formula	symmetry	theory	remark	result
LiCuAl	P3m1	r2SCAN	-	unit cell volume (6 atoms) 78.48 Å³
YSc2Cu	Cmcm	r2SCAN+rVV10	-	unit cell volume 366.8 Å³; number of formula units Z 4
RuAsTe	P2_1/c	r2SCANh	-	unit cell volume 236.2 Å³; number of formula units Z 4
RaAs3	C2/m	r2SCAN+rVV10	-	unit cell volume 464.6 Å³; number of formula units Z 4; volume per atom 29.04 Å³
Zn2Mo3O8	P63mc	LDA	-	unit cell volume (26 atoms) 275.1 Å³
Heusler Fe2CrSi	-	PBE	-	unit cell volume 174.7 Å³; number of formula units Z 4
PdCl2	Pa-3	PBEsol	-	unit cell volume 222.2 Å³; number of formula units Z 4; volume per atom 18.52 Å³
SnPbSi	Imm2	r2SCAN	-	unit cell volume (12 atoms) 377.2 Å³
YPaO4	I4_1/amd	MACE-MPA-0+D3(BJ) (machine-learned potential)	-	unit cell volume (Z = 4) 310.4 Å³; volume per atom 12.93 Å³
Y2GeSiO7	Cm	MACE-MPA-0 (machine-learned potential)	-	unit cell volume 307.5 Å³; number of atoms in the cell 22
Sc2ZrAl5	I4/mmm	r2SCAN	-	unit cell volume 289.8 Å³; number of formula units Z 2
CaCrF6	R-3	PBEsol	doubtful: two programs disagree under PBEsol	unit cell volume (hexagonal axes, Z = 3) 378.6 Å³; volume per atom 15.78 Å³
hcp Cu	P6_3/mmc	PBE	-	unit cell volume 24.19 Å³; number of atoms in the cell 2
pyrochlore Lu2Os2O7	-	MACE-MPA-0 (machine-learned potential)	-	unit cell volume (88 atoms) 1053 Å³
Mg2Sc2Au3Zn	P-4m2	PET-OMat-S (machine-learned potential)	-	unit cell volume (8 atoms) 148.4 Å³
TaC	P6_3/mmc	PBEsol	-	unit cell volume 51.61 Å³; number of formula units Z 2